Crystal	Space group	Theory	Volume of the unit cell [Å³]	Number of atoms in the cell	Volume per atom [Å³]
silicon ditelluride	I213, cubic	r2SCAN+rVV10	1498	36	41.62